Simulation summary

* hexagonal Sc5Si3 (P63/mcm), (10-11) surface, outermost layer half a plane of Sc, subsurface Si, Sc, ScSi, Sc, Si and 2 Sc: r2SCAN mean tensile surface stress (τ_11 + τ_22)/2 1.1 N/m
* tetragonal Al2MgRh3 (P4/mmm), (101) surface, outermost layer RhAl, subsurface MgRh: r2SCAN mean tensile surface stress (τ_11 + τ_22)/2 1.2 N/m
* orthorhombic Ni4Si4U3 (Immm), (011) surface, outermost layer half a plane of U, subsurface Ni and Si: r2SCAN mean tensile surface stress (τ_11 + τ_22)/2 0.5 N/m
* hexagonal Ba3FeN3 (P63/m), (10-10) surface, outermost layer Ba, subsurface N: r2SCAN mean tensile surface stress (τ_11 + τ_22)/2 0.8 N/m
* tetragonal Al8Fe4Zr (I4/mmm), (110) surface, outermost layer half a plane of Fe, subsurface 2 Al: r2SCAN mean tensile surface stress (τ_11 + τ_22)/2 0.8 N/m
* hexagonal CaCuP (P63/mmc), (10-11) surface, outermost layer half a plane of Ca, subsurface Cu: r2SCAN mean tensile surface stress (τ_11 + τ_22)/2 -0.2 N/m
* rhombohedral Al7Au3Nd (R-3c), (10-11) surface, outermost layer half a plane of AuAl, subsurface Al, Al, AuAl and Nd: r2SCAN mean tensile surface stress (τ_11 + τ_22)/2 -0.1 N/m
* cubic Ru2ScTi (Fm-3m), (111) surface, outermost layer half a plane of Sc, subsurface Ru: r2SCAN mean tensile surface stress (τ_11 + τ_22)/2 3.1 N/m
* triclinic Cs(C2HO4)(C2H2O4)·2H2O (P-1), (10-1) surface, outermost layer half a plane of H, subsurface O, half a plane of H and Cs: r2SCAN+rVV10 mean tensile surface stress (τ_11 + τ_22)/2 0.0 N/m
* monoclinic Mn3RuSc2 (C2/m), (110) surface, outermost layer half a plane of Mn, subsurface Sc: r2SCAN mean tensile surface stress (τ_11 + τ_22)/2 0.9 N/m
* tetragonal Br5RbSn2 (I4/mcm), (001) surface, outermost layer half a plane of Sn2Br, subsurface 2 Br: r2SCAN+rVV10 mean tensile surface stress (τ_11 + τ_22)/2 0.3 N/m
* cubic Cr4GeTe8 (F-43m), (100) surface, outermost layer 2 Te, subsurface Cr2Te2: r2SCAN+rVV10 mean tensile surface stress (τ_11 + τ_22)/2 0.6 N/m
* monoclinic N4ScTi5 (C2/m), (001) surface, outermost layer half a plane of Ti, subsurface Ti and N: r2SCAN mean tensile surface stress (τ_11 + τ_22)/2 -0.4 N/m
* C15 CaNi2, (110) surface, outermost layer half a plane of Ni, subsurface CaNi: r2SCAN mean tensile surface stress (τ_11 + τ_22)/2 0.8 N/m
* In (Fm-3m), (110) surface, ending in half a plane of In over In: r2SCAN mean tensile surface stress (τ_11 + τ_22)/2 0.3 N/m
* UCo (I213), (100) surface, ending in Co over U: r2SCAN mean tensile surface stress (τ_11 + τ_22)/2 2.1 N/m